Simulation summary

vdW-DF-C09 predicts that CdCl2-type nickelous chloride has a unit cell volume (hexagonal axes, 9 atoms) of 164.8 Å³ and a volume per atom of 18.31 Å³.
PBEsol predicts that Fe2AlO4 spinel has a unit cell volume of 563.4 Å³ and a number of atoms in the cell of 56.
PET-MAD-S 1.6 (machine-learned potential) gives tetragonal ScAl4N5 (I4/m) a unit cell volume of 177.5 Å³, a number of formula units Z of 2 and a volume per atom of 8.874 Å³.
rVV10 gives PdSeO3 (C2/m) a unit cell volume (Z = 4) of 305.9 Å³.
PBE+D3(BJ) gives hexagonal bismuth tellurium iodide (P63mc) a unit cell volume (6 atoms) of 223.3 Å³ and a volume per atom of 37.22 Å³.
HSE06 gives Y2Te3 (Fddd) a unit cell volume of 2813 Å³ and a number of formula units Z of 16.
r2SCAN+rVV10 gives ZrCrGaC (P3m1) a unit cell volume of 228.5 Å³ and a number of atoms in the cell of 16.
r²SCAN gives rhombohedral CaScSe2 (R-3m) a unit cell volume (hexagonal axes) of 273.5 Å³ and a number of atoms in the cell of 12.
r²SCAN gives NaCa6GdF16 (Cm) a unit cell volume of 595.2 Å³ and a number of formula units Z of 2.
r2SCAN+rVV10 predicts that Pd4H3 (R-3m) has a unit cell volume (hexagonal axes, 21 atoms) of 199.1 Å³.
HSE06+D3 predicts that monoclinic O2IF (Cc) (remark: doubtful: two programs disagree under rev-vdW-DF2) has a unit cell volume of 259.1 Å³ and a number of formula units Z of 4.
PBEsol predicts that Ta (Im-3m) has a unit cell volume of 35.42 Å³, a number of atoms in the cell of 2 and a volume per atom of 17.71 Å³.